Computed values

According to r2SCAN+D3(BJ), monoclinic P1 S2 in C2/m has a minimum optical phonon frequency ω_min at the Γ point (imaginary modes negative) of -222.8 cm^-1. According to r²SCAN, trigonal Au1 Cu2 Sn2 in P3m1 (under an applied pressure of 3 GPa) has a minimum optical phonon frequency ω_min at the Γ point (imaginary modes negative) of 42.88 cm^-1. According to rVV10, FeCoS2 in P-4m2 has a minimum optical phonon frequency ω_min at the Γ point (imaginary modes negative) of 223.0 cm^-1. According to SevenNet-0 (machine-learned potential), ZrSi4C5 in P3m1 has a minimum optical phonon frequency ω_min at the Γ point (imaginary modes negative) of 69.72 cm^-1.